Simulation summary

r2SCAN predicts that Sn5In (P-1, #2) has a reflectance (450 nm) of 88 %, a reflectance (550 nm) of 86 %, a reflectance (633 nm) of 83 % and a reflectance (650 nm) of 82 %.
r2SCAN predicts that Zn2RhBaGe (P4/mmm, #123) has a reflectance (450 nm) of 47 %, a reflectance (550 nm) of 43 %, a reflectance (633 nm) of 42 % and a reflectance (650 nm) of 42 %.
r2SCAN predicts that IrTh (Cmcm, #63) has a reflectance (450 nm) of 56 %, a reflectance (550 nm) of 55 %, a reflectance (633 nm) of 55 % and a reflectance (650 nm) of 55 %.
r2SCAN+rVV10 predicts that AuIr3La8Te4 (R-3m, #166) has a reflectance (450 nm) of 41 %, a reflectance (550 nm) of 34 %, a reflectance (633 nm) of 29 % and a reflectance (650 nm) of 28 %.
r2SCAN gives Ga4Pd3Sr2Ge (P-4m2, #115) a reflectance (450 nm) of 55 %, a reflectance (550 nm) of 69 %, a reflectance (633 nm) of 68 % and a reflectance (650 nm) of 68 %.
r2SCAN gives Ag4Au4Te (I4/mmm) a reflectance (450 nm) of 61 %, a reflectance (550 nm) of 63 %, a reflectance (633 nm) of 63 % and a reflectance (650 nm) of 64 %.
r2SCAN predicts that InZnSrBa (F-43m, #216) has a reflectance (450 nm) of 63 %, a reflectance (550 nm) of 63 %, a reflectance (633 nm) of 59 % and a reflectance (650 nm) of 59 %.
r2SCAN predicts that Pd7Mg2Sb2 (Imm2, #44) has a reflectance (450 nm) of 49 %, a reflectance (550 nm) of 58 %, a reflectance (633 nm) of 60 % and a reflectance (650 nm) of 61 %.
r2SCAN predicts that FeMoSi (F-43m, #216) has a reflectance (450 nm) of 53 %, a reflectance (550 nm) of 59 %, a reflectance (633 nm) of 68 % and a reflectance (650 nm) of 69 %.
r2SCAN predicts that Cu5P (Cmmm, #65) has a reflectance (450 nm) of 49 %, a reflectance (550 nm) of 49 %, a reflectance (633 nm) of 59 % and a reflectance (650 nm) of 61 %.